When orthorhombic NaBaAlS$_{3}$ (space group Pnma, No. 62) (at T = 300 K) is calculated with r²SCAN, the κ$_{L}$ along a in a single 100 nm grain is 0.52 W m⁻¹ K⁻¹, the intragranular κ$_{lat}$ along the b axis (grain size 100 nm) is 0.67 W m⁻¹ K⁻¹ and the intragranular κ$_{lat}$ along the c axis (grain size 100 nm) is 0.54 W m⁻¹ K⁻¹.